Computed values

Compound & Symmetry & Case & Theory & Remark & Lower limit of the stable charge-state range [e] \\
\hline
α-Al₂O₃ & R3̄c, #167 & N incorporated on the O sublattice neighboring Si incorporated on the Al sublattice & HSE & shallow levels aren't counted & -2 \\